Calculated properties

Compound & Symmetry & System & Theory & Result \\
\hline
Cs3TbAc2Se6 & C2/m, monoclinic & - & r2SCAN+rVV10 shifted to the HSE06 gap & refractive index n (λ → ∞) 2.20; high-frequency dielectric constant 4.83; optical constant n at 589 nm 2.32; optical birefringence (λ → ∞) 0.071; optical anisotropy Δn (589 nm) 0.096; Abbe number Vd 12 \\
orthorhombic potassium thiocyanate & - & - & derived from HSE06, and from the study of self-trapping (r2SCAN+rVV10, with the carrier's self-interaction removed), with any spin-orbit correction & calculated separation of the self-trapped hole level from the CBM (any SOC correction included in the gap) 4.44 eV \\
C24H30N4O6P2 & P-1, triclinic & - & HSE06 hybrid DFT & calculated Eg (direct) 3.98 eV; bandgap calculated with spin–orbit coupling (SOC) 3.96 eV \\
ordered Cd0.8Zn0.2Te(210) & I-4, tetragonal & - & r2SCAN+rVV10 & E_vac − E_VBM 5.49 eV \\
LuTiGe & P4/nmm, tetragonal & - & r2SCAN meta-GGA & 5d-projected local density of states at the Fermi level per eV per lutetium atom 0.54; 4f-projected local density of states at the Fermi level per eV per lutetium atom 0.002; 3d-projected local density of states at the Fermi level per eV per titanium atom 0.51; 4s-projected local density of states at the Fermi level per eV per germanium atom 0.006; 4p-projected local density of states at the Fermi level per eV per germanium atom 0.091 \\
Cd4HgS4Te & Cm, monoclinic & (001)-plane biaxial strain: -0.8% & mBEEF & calculated energy gap 0.61 eV \\
K2Na2SnO4 & C2/m, monoclinic & constrained to the K2Na2PbO4 lattice & HSE06 hybrid DFT & calculated energy gap 2.69 eV \\
TaPt2B & P-1 & - & r2SCAN meta-GGA & volume per atom 13.3 Å3/atom \\